Calculations on TiIrFeGe (space group I-4m2) with PET-OMat-S (machine-learned potential) yield a bulk modulus of 223 GPa.